In2Se2S in C2/m; r2SCAN + spin-orbit coupling; intrinsic thermopower along the most conductive direction at 900 K -720 μV K⁻¹; intrinsic Seebeck coefficient along the second most conductive axis at 900 K -198 μV K⁻¹; intrinsic Seebeck coefficient along the least conductive principal axis at 900 K -548 μV K⁻¹